Simulation summary

With PBEsol+DMFT, we obtain for LaRuSn (P4/nmm) an electronic specific heat coefficient of 6.918 mJ/(mol K²).